Researchers measured La5Ge3 (Mn5Si3 type, P63/mcm, 16 atoms per cell, x-ray diffraction) and found that its unit-cell volume is 472.2 Å³.